Simulation summary

HSE06 hybrid DFT run on In₂O₉Sc₄ (No. 165), Sc vacancy (VSc), site 4d at 1/3 2/3 0.31 (remark: further charges may be stable) finished: E(+3/+2) - E_VBM = 0.79 eV, E_CBM - E(+3/+2) = 4.63 eV, E(+2/+1) - E_VBM = 1.41 eV, E_CBM - E(+2/+1) = 4.02 eV
r2SCAN with HSE06 band edges run on α-germanium, substitutional Mo impurity (MoGe) (remark: further charges may be stable) finished: E(0/−1) - E_VBM = 0.66 eV, E_CBM - E(0/−1) = 0.11 eV